First-principles data

Within r²SCAN+rVV10, SrLaCuTe2Se (Cmcm) is found to have a principal component of the electric field gradient at the strontium site of -2.27 ×10²¹ V/m², a quadrupole asymmetry parameter for strontium of 0.80, an absolute value of eQV_zz/h at the strontium nucleus of 16.7 MHz, a highest nuclear quadrupole resonance frequency of strontium of 2.64 MHz, a principal component of the electric field gradient at the lanthanum site of -3.23 ×10²¹ V/m² and a quadrupole asymmetry parameter for lanthanum of 0.06. Within r²SCAN+U, rhombohedral Bi2MgMnO6 (#146) is found to have a principal component of the electric field gradient at the magnesium site of 0.53 ×10²¹ V/m², a quadrupole asymmetry parameter for magnesium of 0.00, an absolute value of eQV_zz/h at the magnesium nucleus of 2.56 MHz, a highest nuclear quadrupole resonance frequency of magnesium of 0.769 MHz, a principal component of the electric field gradient at the manganese site of 0.51 ×10²¹ V/m² and a quadrupole asymmetry parameter for manganese of 0.01. Within DFT-r2SCAN, Ac2MgGeO6 (P4/mmm) is found to have a principal component of the electric field gradient at the magnesium site of -2.49 ×10²¹ V/m², a quadrupole asymmetry parameter for magnesium of 0.00, an absolute value of eQV_zz/h at the magnesium nucleus of 12.0 MHz, a highest nuclear quadrupole resonance frequency of magnesium of 3.59 MHz, a principal component of the electric field gradient at the actinium site of -4.94 ×10²¹ V/m² and a quadrupole asymmetry parameter for actinium of 0.18. Within DFT-r2SCAN, orthorhombic CuScZn4 (#51) is found to have a principal component of the electric field gradient at the scandium site of 1.54 ×10²¹ V/m², a quadrupole asymmetry parameter for scandium of 0.83, an absolute value of eQV_zz/h at the scandium nucleus of 8.17 MHz, a highest nuclear quadrupole resonance frequency of scandium of 1.62 MHz, a principal component of the electric field gradient at the copper site of 2.16 ×10²¹ V/m² and a quadrupole asymmetry parameter for copper of 0.32.